DFT results

AuAgCl5 in C2/m by vdW-DF-cx (remark: doubtful: it relaxed to a cell whose proportions differ from the given one's by over 8%) => cell volume V (14 atoms) 374.5 Å³
hexagonal YGaO3 in P63cm by HSE06 => conventional cell volume 367.8 Å³, number of formula units Z 6
sodium thioantimonite in R3c by PET-OMat-S+D3(BJ) (machine-learned potential) => volume of the conventional unit cell (hexagonal axes, Z = 6) 911.8 Å³
HfMoN in P4/nmm by r2SCAN => volume of the unit cell 78.84 Å³, number of formula units Z 2, volume per atom 13.14 Å³
MgCd2ZnSe4 in R3m by r2SCAN => cell volume V (hexagonal axes) 639.9 Å³, number of formula units Z 3
Ra2Fe4AsP3 in Amm2 by PBEsol => cell volume 367.2 Å³, number of formula units Z 2
CdNbPt2 in P4/mmm by PBEsol => unit cell volume 65.26 Å³, number of atoms in the cell 4, volume per atom 16.32 Å³
niobium monotelluride in P63/mmc by PBEsol => volume of the conventional unit cell 83.49 Å³, number of formula units Z 2
Cs3Ag in Cmcm by r2SCAN => unit cell volume (16 atoms) 1371 Å³
BaSrZr2O6 in P4/mmm by MACE-MPA-0+D3(BJ) (machine-learned potential) => unit cell volume 148.5 Å³, number of formula units Z 1
SrCuTeO6 in P312 by r2SCAN => unit cell volume 122.1 Å³, number of formula units Z 1
cobalt monosilicide in Pnma by MS1 => volume of the unit cell (Z = 4) 90.34 Å³
phosphorus trifluoride in P213 by r²SCAN+rVV10 => unit cell volume (16 atoms) 276.8 Å³
2H-tantalum disulfide in P63/mmc by r²SCAN+rVV10 => unit cell volume (Z = 2) 117.0 Å³
t-hafnia by revPBE => volume of the conventional unit cell (Z = 2) 69.34 Å³
HfNbCN in R3m by PET-OMat-S (machine-learned potential) => conventional cell volume (hexagonal axes, Z = 3) 139.9 Å³
Sr2InNbO6 in P4/mmm by PBEsol => unit-cell volume (10 atoms) 136.6 Å³, volume per atom 13.66 Å³
IrAsSe in P213 by r2SCAN => unit-cell volume (Z = 4) 213.0 Å³, volume per atom 17.75 Å³
K2Na2BaSb2 in P-6m2 by r²SCAN+rVV10 => unit-cell volume (Z = 2) 493.8 Å³, volume per atom 35.27 Å³
LaY2PuO8 in Cmmm by r2SCAN => unit cell volume (Z = 2) 369.4 Å³
BaHfIrAl in F-43m by PBEsol => volume of the unit cell 321.1 Å³, number of atoms in the cell 16
ScRhNiCu in F-43m by PET-OMat-S (machine-learned potential) => unit cell volume 225.4 Å³, number of formula units Z 4
SbTe2 in C2/m by PBEsol => cell volume V 367.7 Å³, number of formula units Z 4
tellurium in C2 by PET-OMAD-S (machine-learned potential) => volume of the conventional unit cell (6 atoms) 191.0 Å³, volume per atom 31.83 Å³
ordered PtGe0.25Si0.75 in R3m by MACE-MPA-0 (machine-learned potential) => unit-cell volume (hexagonal axes) 368.2 Å³, number of atoms in the cell 24, volume per atom 15.34 Å³
Sr3PtSb2 in Pnma by r²SCAN+rVV10 => volume of the unit cell 752.6 Å³, number of formula units Z 4
AuAlN2 in R3m by PBE => cell volume V (hexagonal axes) 151.9 Å³, number of formula units Z 3
K8Hg2In5VTe16 in P-42m by r²SCAN+rVV10 => conventional cell volume 1073 Å³, number of atoms in the cell 32, volume per atom 33.54 Å³
Sn4GeSeTe4 in R3m by PBEsol => unit cell volume (hexagonal axes) 873.0 Å³, number of formula units Z 3, volume per atom 29.10 Å³
L12 CrNi3 in Pm-3m by HSE06 (remark: doubtful) => cell volume V 46.22 Å³, number of formula units Z 1
Nb3W4Mo in P4/mmm by PBEsol => volume of the unit cell 130.0 Å³, number of formula units Z 1
Al3P2As in P3m1 by PBEsol => volume of the conventional unit cell (Z = 1) 127.5 Å³